{"formula": "Ba2EuNbO6", "sg": "C2/c, No. 15", "xc": "DFT-r2SCAN", "minimum Nb–O interatomic distance [Å]": 2.00, "minimum Eu–O interatomic distance [Å]": 2.29, "minimum Ba–O interatomic distance [Å]": 2.73}